1. intermetallic V$_3$Fe$_4$ (R$\bar{3}$, No. 148): r²SCAN energy above hull 45 meV/atom, cohesive energy 4.74 eV/atom, states at Fermi level 0.64 per eV per atom, unenhanced Sommerfeld coefficient 10.57 mJ/(mol K²), density 7.14 g/cm³
2. intermetallic UCr$_2$Al$_{20}$ (Fd$\bar{3}$m, No. 227): r²SCAN energy above hull 0.0 meV/atom, cohesive energy 3.81 eV/atom, states at Fermi level 0.47 per eV per atom, unenhanced Sommerfeld coefficient 25.3 mJ/(mol K²), density 3.99 g/cm³, formation energy with spin-orbit coupling -0.145 eV/atom
3. yttrium platinum oxide Y$_5$Pt$_2$O$_{12}$ (C2/m, No. 12): r²SCAN energy above hull 33 meV/atom, cohesive energy 6.27 eV/atom, states at Fermi level 0.29 per eV per atom, unenhanced Sommerfeld coefficient 12.9 mJ/(mol K²), density 6.77 g/cm³, formation energy with spin-orbit coupling -2.810 eV/atom
4. C1 Co4 Fe2 Ge2 (I4/mmm, No. 139): r²SCAN energy above hull 216 meV/atom, cohesive energy 4.81 eV/atom, states at Fermi level 0.23 per eV per atom, unenhanced Sommerfeld coefficient 4.77 mJ/(mol K²), density 8.43 g/cm³
5. lanthanum bismuth oxide LaBi$_2$O$_6$ (P$\bar{3}$1m, No. 162): r²SCAN energy above hull 111 meV/atom, cohesive energy 4.54 eV/atom, states at Fermi level 0.41 per eV per atom, unenhanced Sommerfeld coefficient 8.73 mJ/(mol K²), density 7.51 g/cm³, formation energy with spin-orbit coupling -1.598 eV/atom
6. yttrium palladium germanide Y$_2$Pd$_5$Ge$_2$ (P4/mmm, No. 123): r²SCAN energy above hull 12 meV/atom, cohesive energy 4.93 eV/atom, states at Fermi level 0.32 per eV per atom, unenhanced Sommerfeld coefficient 6.75 mJ/(mol K²), density 8.92 g/cm³
7. Zr2Zn3Ga3 (Pmmm): r²SCAN energy above hull 0.0 meV/atom, cohesive energy 3.55 eV/atom, states at Fermi level 0.25 per eV per atom, unenhanced Sommerfeld coefficient 4.72 mJ/(mol K²), density 7.43 g/cm³
8. cobalt tin telluride Co$_3$SnTe$_5$ (P2/m, No. 10): r²SCAN energy above hull 22 meV/atom, cohesive energy 3.35 eV/atom, states at Fermi level 0.33 per eV per atom, unenhanced Sommerfeld coefficient 7.02 mJ/(mol K²), density 8.00 g/cm³, formation energy with spin-orbit coupling -0.145 eV/atom